Calculated properties

compound & functional & VBM of the film relative to the substrate [eV] & CBM of the film relative to the substrate [eV] \\
\hline
cubic rubidium hexachlorotellurate (100) covered by orthorhombic GeAsSe(001) & r2SCAN+rVV10 with HSE06 band edges & -0.148 & -0.946 \\